Simulation summary

Task: estimate the HSE12 result for a (010)-oriented surface of orthorhombic CoTa5 (space group Cmmm, no. 65) (13.3 Å film).
Answer: N(E) within ~0.2 eV of EF 0.620 states/eV per atom

Q: What does LDA give for orthorhombic SSb3Se (space group Cmcm, no. 63) (remark: doubtful)?
A: The N(E) within ~0.2 eV of EF is 0.405 states/eV per atom.

Q: What does LDA give for tetragonal CaPPd2Si (space group I4mm, no. 107)?
A: The N(E) within ~0.2 eV of EF is 0.451 states/eV per atom.

Task: estimate the HSE06 result for HfV4 (space group C2/m) (on the lattice of HfNb4).
Answer: N(E) within ~0.2 eV of EF 1.246 states/eV per atom

Task: estimate the HSE06 result for a (100) slab of Au3Lu (about 7 Å thick) (remark: doubtful).
Answer: N(E) within ~0.2 eV of EF 0.304 states/eV per atom

Q: What does mBEEF give for tetragonal GaPtZr4 (space group I422, no. 97)?
A: The N(E) within ~0.2 eV of EF is 1.047 states/eV per atom.

Task: estimate the PBEsol result for rhombohedral In4NPSb2 (space group R3m, no. 160) (-3% biaxial strain in the (0001) plane).
Answer: N(E) within ~0.2 eV of EF 0.231 states/eV per atom, strain energy per atom 14.44 meV atom⁻¹ and mean in-plane stress σ∥ (positive = tensile) -2.773 GPa

Q: What does vdW-DF-cx give for trigonal CoInNi2Sb (space group P3m1, no. 156) (on the lattice of PdNi2InSb)?
A: The N(E) within ~0.2 eV of EF is 0.896 states/eV per atom.

Task: estimate the r²SCAN result for orthorhombic S4Sc2Ti (space group Cmmm, no. 65) (remark: doubtful: a missing or small moment may come from starting with too little spin, or none).
Answer: N(E) within ~0.2 eV of EF 0.661 states/eV per atom

Task: estimate the AM05 result for monoclinic Na2NiO4Zn (space group P2/m, no. 10) (+2.4% uniaxial strain along [100]).
Answer: N(E) within ~0.2 eV of EF 0.372 states/eV per atom

Q: What does r2SCAN+rVV10 give for trigonal S2Se2Te2Zr3 (space group P3m1, no. 156)?
A: The N(E) within ~0.2 eV of EF is 0.182 states/eV per atom.

Task: estimate the TPSS result for B1 InSe.
Answer: N(E) within ~0.2 eV of EF 0.515 states/eV per atom and average electron speed at the Fermi level 8.138 10⁵ m/s